## C₁₈H₂₀Cu₂I₂N₂O₄S₂ in P1̄
r²SCAN+rVV10 results
exfoliation energy of the unrelaxed monolayer: 14.9 meV/Å^2
interlayer spacing in the crystal: 5.55 Å
nearest atom-pair distance across the interlayer gap: 2.34 Å